r²SCAN+rVV10 predicts that K2 O3 Ti1 in #36 has a net magnetic moment of 0.00 μB per formula unit.
r2SCAN meta-GGA predicts that La2NdGa3Al2O12 in I41/acd (remark: 4f moments left out) has a net magnetic moment of 0.00 μB per formula unit.
r2SCAN meta-GGA gives As1 Na1 Si1 in #186 a net magnetic moment of 0.00 μB per formula unit.
r2SCAN meta-GGA predicts that Bi1 Cl1 Y2 in #194 has a net magnetic moment of 0.00 μB per formula unit.
DFT-LDA predicts that Co4Cu3Ag in P-6m2 (remark: another spin order may be lower) has a net magnetic moment of 5.93 μB per formula unit.
r²SCAN+rVV10 predicts that Ba4 Br1 I4 N1 in #23 has a net magnetic moment of 0.00 μB per formula unit.
r²SCAN+rVV10 gives Br4 Na2 Pd1 in #12 a net magnetic moment of 0.00 μB per formula unit.
HSE06 hybrid DFT predicts that La1 S3 Sc1 in #62 has a net magnetic moment of 0.00 μB per formula unit.
OFR2 predicts that HoIr in Pm-3m (remark: 4f moments left out) has a net magnetic moment of 0.00 μB per formula unit.
r2SCAN meta-GGA gives Al3 Co1 Ti2 in #25 (remark: the magnetic order is undecided) a net magnetic moment of 0.10 μB per formula unit.
r2SCAN meta-GGA gives Ba1 Lu2 O5 Zn1 in #71 a net magnetic moment of 0.00 μB per formula unit.
r2SCAN meta-GGA gives Y12Ni6Bi in Im-3 (remark: the magnetic order is undecided) a net magnetic moment of 1.34 μB per formula unit.